First-principles data

When orthorhombic YPtGa2 (#63) is calculated with r2SCAN, the imaginary part of the interband dielectric function at 3 eV is 15 and the imaginary part of the interband dielectric function at 5 eV is 11.
We ran r2SCAN on hexagonal HoRu3B2 (#191) and found that its imaginary part of the interband dielectric function at 0.5 eV is 57, its imaginary part of the interband dielectric function at 0.75 eV is 45, its imaginary part of the interband dielectric function at 1 eV is 52, its imaginary part of the interband dielectric function at 1.25 eV is 47, its imaginary part of the interband dielectric function at 1.5 eV is 20 and its imaginary part of the interband dielectric function at 2 eV is 14.
When tetragonal Rh2PtZn3 (#123) is calculated with r2SCAN, the imaginary part of the interband dielectric function at 3 eV is 10 and the imaginary part of the interband dielectric function at 5 eV is 5.2.
When trigonal Li3CmBi2 (#164) is calculated with r2SCAN, the imaginary part of the interband dielectric function at 0.5 eV is 0.60, the imaginary part of the interband dielectric function at 0.75 eV is 0.67, the imaginary part of the interband dielectric function at 1 eV is 5.1, the imaginary part of the interband dielectric function at 1.25 eV is 11, the imaginary part of the interband dielectric function at 1.5 eV is 12 and the imaginary part of the interband dielectric function at 2 eV is 14.
We ran r2SCAN on tetragonal NbPd2Zn3 (#123) and found that its imaginary part of the interband dielectric function at 3 eV is 16 and its imaginary part of the interband dielectric function at 5 eV is 7.0.
When tetragonal Ca2RuGaN (#123) is calculated with r2SCAN, the imaginary part of the interband dielectric function at 3 eV is 4.5 and the imaginary part of the interband dielectric function at 5 eV is 4.8.
When fcc Ir (#225) is calculated with r2SCAN, the imaginary part of the interband dielectric function at 3 eV is 18 and the imaginary part of the interband dielectric function at 5 eV is 7.3.
When tetragonal ordered Mg0.8Zn0.2Ga (#123) is calculated with r2SCAN, the imaginary part of the interband dielectric function at 3 eV is 15 and the imaginary part of the interband dielectric function at 5 eV is 1.5.
When Ca5Mg4Ga (P4/mmm) is calculated with r2SCAN, the imaginary part of the interband dielectric function at 0.5 eV is 46, the imaginary part of the interband dielectric function at 0.75 eV is 14, the imaginary part of the interband dielectric function at 1 eV is 7.9, the imaginary part of the interband dielectric function at 1.25 eV is 9.7, the imaginary part of the interband dielectric function at 1.5 eV is 13 and the imaginary part of the interband dielectric function at 2 eV is 9.0.
When Y3Ag4Al2 (C2/m) is calculated with r2SCAN, the imaginary part of the interband dielectric function at 0.5 eV is 73, the imaginary part of the interband dielectric function at 0.75 eV is 55, the imaginary part of the interband dielectric function at 1 eV is 39, the imaginary part of the interband dielectric function at 1.25 eV is 29, the imaginary part of the interband dielectric function at 1.5 eV is 19 and the imaginary part of the interband dielectric function at 2 eV is 10.
When orthorhombic La3Ru2Ga7 (#65) is calculated with r2SCAN, the imaginary part of the interband dielectric function at 3 eV is 14 and the imaginary part of the interband dielectric function at 5 eV is 8.1.
When orthorhombic Cu5AlSi (#63) is calculated with r2SCAN, the imaginary part of the interband dielectric function at 0.5 eV is 54, the imaginary part of the interband dielectric function at 0.75 eV is 54, the imaginary part of the interband dielectric function at 1 eV is 41, the imaginary part of the interband dielectric function at 1.25 eV is 35, the imaginary part of the interband dielectric function at 1.5 eV is 33 and the imaginary part of the interband dielectric function at 2 eV is 19.
We ran r2SCAN on tetragonal Sr2RhCu3Sb4 (#115) and found that its imaginary part of the interband dielectric function at 3 eV is 9.5 and its imaginary part of the interband dielectric function at 5 eV is 8.1.
When tetragonal Ti3RhGa2 (#123) is calculated with r2SCAN, the imaginary part of the interband dielectric function at 3 eV is 18 and the imaginary part of the interband dielectric function at 5 eV is 14.
When tetragonal BaAuGa2Ge (#99) is calculated with r2SCAN, the imaginary part of the interband dielectric function at 3 eV is 13 and the imaginary part of the interband dielectric function at 5 eV is 6.1.
We ran r2SCAN on La3Cu2Sn4 (C2/m) and found that its imaginary part of the interband dielectric function at 0.5 eV is 39, its imaginary part of the interband dielectric function at 0.75 eV is 30, its imaginary part of the interband dielectric function at 1 eV is 24, its imaginary part of the interband dielectric function at 1.25 eV is 23, its imaginary part of the interband dielectric function at 1.5 eV is 21 and its imaginary part of the interband dielectric function at 2 eV is 21.